DFT results

AgSmSi (space group P-62m)
functional: r2SCAN meta-GGA
unit cell volume (9 atoms): 188.1 Å³
volume per atom: 20.90 Å³

PaCs2Te3O12 (space group R-3m)
functional: r2SCAN meta-GGA
unit cell volume (hexagonal axes): 901.8 Å³
number of atoms in the cell: 54
volume per atom: 16.70 Å³

Al2GaInO6 (space group R-3)
functional: DFT (PBEsol)
unit cell volume (hexagonal axes): 317.4 Å³
number of formula units Z: 3

Pb2TeO5 (space group C2/c)
functional: r2SCAN meta-GGA
unit cell volume (Z = 4): 474.9 Å³

Fe5Mo (space group P-62m)
functional: MACE-MPA-0 (machine-learned potential)
unit cell volume: 72.10 Å³
number of formula units Z: 1
volume per atom: 12.02 Å³

hauerite (MnS2) (space group Pa-3)
functional: PBE+U
unit cell volume (12 atoms): 236.2 Å³
volume per atom: 19.68 Å³

ReMnNa2O6 (space group P-1)
functional: r2SCAN meta-GGA
unit cell volume (Z = 2): 212.6 Å³

Al3RuTa2 (space group R-3m)
functional: rev-vdW-DF2
unit cell volume (hexagonal axes, 18 atoms): 276.5 Å³
volume per atom: 15.36 Å³

HgMgGe2As4 (space group I-4)
functional: BEEF-vdW
unit cell volume (16 atoms): 424.5 Å³

ScIr2Ga4 (space group R-3m)
functional: vdW-DF3-opt2
unit cell volume (hexagonal axes, 21 atoms): 338.4 Å³

Nb3Ba4KS12 (space group P63)
functional: r2SCAN meta-GGA
unit cell volume: 1305 Å³
number of atoms in the cell: 40

Na3AsS4 (space group I-43m)
functional: r2SCAN meta-GGA
unit cell volume (Z = 2): 349.6 Å³

CoAlCu (space group I4mm)
functional: HSE06 hybrid DFT
unit cell volume (Z = 2): 69.91 Å³
volume per atom: 11.65 Å³

ZnSrGe (space group P-6m2)
functional: r2SCAN meta-GGA
unit cell volume: 442.8 Å³
number of atoms in the cell: 18

Bi3Zr12Hf (space group Pmmm)
functional: r2SCAN meta-GGA
unit cell volume (16 atoms): 369.3 Å³

Sn2CuSb3 (space group R3m)
functional: r²SCAN+rVV10
unit cell volume (hexagonal axes): 462.8 Å³
number of formula units Z: 3

half-Heusler HfPtPb (space group F-43m)
functional: PET-MAD-S 1.6 (machine-learned potential)
unit cell volume: 266.1 Å³
number of formula units Z: 4
volume per atom: 22.18 Å³

PdMg7Ca24O32 (space group C2/m)
functional: PBE0
unit cell volume: 1636 Å³
number of formula units Z: 2
volume per atom: 12.78 Å³

PtAuSn2 (space group P-3m1)
functional: DFT (PBE)
unit cell volume: 88.84 Å³
number of atoms in the cell: 4
volume per atom: 22.21 Å³

GaZn3Ir2Ba2 (space group Cm)
functional: r2SCAN meta-GGA
unit cell volume (16 atoms): 367.8 Å³

Al2B3N3P2 (space group Cm)
functional: DFT (PBE)
unit cell volume (20 atoms): 204.4 Å³
volume per atom: 10.22 Å³

PbSnK4Se2Te2 (space group Pm)
functional: PET-OMat-S+D3(BJ) (machine-learned potential)
unit cell volume: 391.6 Å³
number of atoms in the cell: 10

Mg2LaCa4LiS8 (space group C2/m)
functional: r2SCAN meta-GGA
unit cell volume: 693.4 Å³
number of formula units Z: 2
volume per atom: 21.67 Å³

WTiO5 (space group I4mm)
functional: r2SCAN meta-GGA
unit cell volume: 243.9 Å³
number of formula units Z: 2

corundum-type In2O3
functional: r2SCAN meta-GGA
unit cell volume (hexagonal axes): 382.5 Å³
number of atoms in the cell: 30
volume per atom: 12.75 Å³

Lu2YFr3S6 (space group C2/m)
functional: HSE06 hybrid DFT
unit cell volume (24 atoms): 698.6 Å³

Ti2TaC2N (space group P-3m1)
functional: DFT (PBEsol)
unit cell volume (6 atoms): 60.44 Å³

Al2Cu2PtAg3 (space group Fmmm)
functional: EAM (force field)
remark: doubtful: it relaxed to a cell whose proportions differ from the given one's by over 8%
unit cell volume: 488.8 Å³
number of atoms in the cell: 32
volume per atom: 15.27 Å³

Ga2Zn2S5 (space group P-3m1)
functional: PBE+D3(BJ)
unit cell volume (Z = 1): 156.5 Å³

TaPb2ScO6 (space group Amm2)
functional: vdW-DF
unit cell volume (20 atoms): 293.4 Å³
volume per atom: 14.67 Å³

ZnPtSi (space group Pnma)
functional: r2SCAN meta-GGA
unit cell volume (12 atoms): 178.1 Å³

ScLuGeSiO7 (space group P1)
functional: r2SCAN meta-GGA
unit cell volume (11 atoms): 137.7 Å³
volume per atom: 12.52 Å³